| formula | space group | system | method | remark | result |
|---|---|---|---|---|---|
| Rh2PtCu | R3m, rhombohedral | - | DFT-r2SCAN | - | ħω_p 6.66 eV; root-mean-square Fermi velocity 4.36 ×10⁵ m/s; ρ·λ 5.39 ×10⁻¹⁶ Ω m²; smallest principal plasma frequency 5.11 eV; ωp,max 7.31 eV; resistivity × MFP along the best axis 4.68 ×10⁻¹⁶ Ω m² |
| Ca2InRhO6 | P2_1/c, monoclinic | - | r2SCAN shifted to the HSE06 gap | - | index of refraction at 589 nm for light polarized 42° from the c-axis 2.42; refractive index at 589 nm in a direction 38° from the b axis 2.75; principal refractive index at 589 nm (37° from a) 3.02 |
| Ga2Se2S | Cc, monoclinic | - | r2SCAN shifted to the HSE06 gap | - | principal refractive index at 589 nm (3° from a) 2.65; index of refraction along b at a wavelength of 589 nm 2.70; refractive index at 589 nm for light polarized nearly perpendicular to the ab plane 2.74 |
| Imma Zn2SnO4(001) [spinel (100)] on P42/ncm AuI(001) | - | - | r2SCAN+rVV10 | - | work of separation 0.353 J m⁻²; smallest cross-interface atomic separation 3.31 Å; interface dipole (ID) 0.307 eV |
| Zn2SnGeAs4 | I-4, tetragonal | chromium on the tin site (CrSn) | the study of a defect in HSE06 (with r2SCAN's lattice and size correction) | - | HSE06 defect acceptor level above the VBM 0.43 eV; deepest defect level from the nearest band edge (HSE06) 0.43 eV |
| TbOsB2 | Pnma, orthorhombic | - | DFT-r2SCAN | - | ⟨V_Bader⟩(Tb) 14.3 Å3; ⟨V_Bader⟩(Os) 18.1 Å3; ⟨V_Bader⟩(B) 8.8 Å3 |
| ZrTa3Fe7Co | P3m1, trigonal | - | DFT-r2SCAN | - | density ρ 10.87 g/cm³; decomposition energy (negative if stable) 41 meV per atom; energy of cohesion 5.68 eV atom⁻¹; density of states at the Fermi level 0.86 per eV per atom |
| PtS(110) (P4_2/mmc) covered by Hf3Te2(001) (I4/mmm) | - | - | r2SCAN+rVV10 | this method failed a lab check: work of separation | work of separation 0.64 J m⁻² |